DFT results

When Pb2CoPuO8 (P2/m) is calculated with DFT (r2SCAN), the unit cell volume (12 atoms) is 155.0 Å³.

We ran GFN1-xTB (tight binding) on B4N2AsP (Pm) and found that its unit cell volume (8 atoms) is 73.30 Å³.

We ran PET-OMat-S (machine-learned potential) on Sn₂Pb₃Se₅ (No. 12) and found that its unit cell volume is 582.5 Å³ and its number of atoms in the cell is 20.

When Al₂AgPd₆ (No. 69) is calculated with SCAN+rVV10, the unit cell volume is 522.2 Å³ and the number of formula units Z is 4.

When BiVLi₂O₆ (No. 146) is calculated with PET-OMAD-S+D3(BJ) (machine-learned potential), the unit cell volume (hexagonal axes) is 314.8 Å³, the number of atoms in the cell is 30 and the volume per atom is 10.49 Å³.

When AgPbF3 (Pnma) is calculated with r²SCAN+rVV10, the unit cell volume (Z = 4) is 339.2 Å³.

We ran DFT (LDA) on InBN2 (P3m1) and found that its unit cell volume is 40.92 Å³, its number of atoms in the cell is 4 and its volume per atom is 10.23 Å³.

We ran DFT (r2SCAN) on InAuBa₂O₄ (No. 123) and found that its unit cell volume (Z = 1) is 148.0 Å³.

We ran DFT (PBE) on HfZr (Cmmm) and found that its unit cell volume is 90.48 Å³ and its number of formula units Z is 2.

When K₈OSe₃ (No. 221) is calculated with hybrid DFT (HSE06), the unit cell volume (12 atoms) is 403.7 Å³ and the volume per atom is 33.64 Å³.

When Mg₂Cd₂S₃Se (No. 156) is calculated with DFT (PBEsol), the unit cell volume is 196.4 Å³ and the number of atoms in the cell is 8.

When C₈H₂₀Cl₄Se₂Sn (No. 14) is calculated with PET-OMAD-S+D3(BJ) (machine-learned potential), the unit cell volume is 774.4 Å³ and the number of formula units Z is 2.